First-principles data

| compound | symmetry | case | functional | remark | defect formation enthalpy ΔHf [eV] |
|---|---|---|---|---|---|
| Ag5Au3In4 | P3m1 | neutral missing Ag atom (v_Ag) (next to 9 Ag and 3 In), 48-atom supercell, referenced to the pure elements | r2SCAN+D3(BJ)-ATM | - | 0.7 |
| AlAs7Ga2In4 | R3m | neutral missing In atom (v_In) (site 3 of 4), 56-atom supercell, referenced to the pure elements | PBEsol | doubtful | 2.7 |
| N7Nb4Zr3 | Cm | neutral missing N atom (v_N) (site 7 of 7), 42-atom supercell, referenced to the pure elements | r2SCAN+D3(BJ)-ATM | - | 2.9 |
| Ba4LaO12Sn3 | Im-3m | neutral missing Ba atom (v_Ba), 40-atom supercell, referenced to the pure elements | HSE06 | doubtful: it includes the strain energy of another functional's geometry | 10.5 |
| orthorhombic strontium cerate | - | neutral missing Sr atom (v_Sr), under strontium-rich conditions | r²SCAN | - | 8.4 |
| AsCaPt | I41md | neutral missing As atom (v_As), Wyckoff 4a, (x, y, z) = (0, 0, 0.81), As-rich chemical potentials | r²SCAN | - | 2.2 |
| Au2Ba3In7 | C2/m | neutral missing Ba atom (v_Ba) (20-fold site), 36-atom supercell, referenced to the pure elements | PET-MAD-S 1.6 (machine-learned potential) | - | 3.4 |
| As2Ga3P | C2221 | neutral P-on-As antisite defect (P_As) (site 2 of 2), 24-atom supercell, referenced to the pure elements | LDA | doubtful: it includes the strain energy of another functional's geometry | -0.1 |
| MgSSeZn | R3m | neutral missing Mg atom (v_Mg), under magnesium-rich conditions | r²SCAN | - | 6.0 |
| As4Te3 | C2/m | neutral As self-interstitial (As_i), 42-atom cell, As-rich growth conditions | PET-OMAD-S (machine-learned potential) | doubtful: it includes the strain energy of another functional's geometry | 1.0 |
| InO6Y3 | R-3 | neutral missing O atom (v_O), under oxygen-rich conditions | r2SCANh | - | 5.7 |
| cobalt disulfide | Pa-3 | neutral missing S atom (v_S), under sulfur-rich conditions | r²SCAN | - | 1.5 |
| As6Ga8PSb | Pm | neutral missing As atom (v_As) (site 1 of 6), 32-atom supercell, referenced to the pure elements | PBEsol | - | 2.6 |
| As5BGa2In2 | Cm | neutral In-on-As antisite defect (In_As) (site 1 of 5), 50-atom supercell, referenced to the pure elements | HSE06 | doubtful: it includes the strain energy of another functional's geometry | 1.9 |
| Lu2CdS4 | Fd-3m | neutral Cd vacancy, Cd-rich | r²SCAN | - | 4.3 |
| ScZrC | F-43m | neutral C vacancy, C-rich | r²SCAN | - | 2.6 |
| Bi2Ca4Te | I-42d | neutral missing Te atom (v_Te), under tellurium-rich conditions | r2SCAN+rVV10 | - | 4.4 |
| Au3Ga4MgSr2 | P-4m2 | neutral Mg self-interstitial (Mg_i), 30-atom supercell, referenced to the pure elements | r2SCAN-L | doubtful: it includes the strain energy of another functional's geometry | 2.2 |
| Ir2SrZn | R-3m | neutral Sr self-interstitial (Sr_i), 32-atom supercell, referenced to the pure elements | r²SCAN | - | 0.8 |
| Ga2MgN4Sn | Pm | neutral Mg-on-Sn antisite defect (Mg_Sn), 32-atom supercell, referenced to the pure elements | MS-PBEl | doubtful: it includes the strain energy of another functional's geometry | 1.1 |
| NbO4V | P-6m2 | neutral missing O atom (Va_O) (4-fold site), 24-atom supercell, referenced to the pure elements | LDA | doubtful: it includes the strain energy of another functional's geometry | 2.3 |
| β-Li3TaO4 | C2/c | neutral Ta vacancy, Ta-rich | r²SCAN | - | 14.6 |
| Ga3Ti2Zr3 | P63/mcm | neutral missing Ti atom (v_Ti), under titanium-rich conditions | r²SCAN | - | 3.1 |
| Ge2Ni2PdRh | P4mm | neutral missing Ge atom (v_Ge) (next to 4 Ni, 1 Pd and 4 Rh), 24-atom supercell, referenced to the pure elements | LDA | doubtful: it includes the strain energy of another functional's geometry | 4.2 |